Ti<sub>6</sub>Cu<sub>4</sub>In<sub>5</sub>Pb (Amm2) by GGA-PBEsol => conventional cell volume (Z = 2) 544.8 Å³